Task: estimate the r²SCAN result for rutile-type iridium(IV) oxide.
Answer: cell volume (Z = 2) 63.66 Å³ and volume per atom 10.61 Å³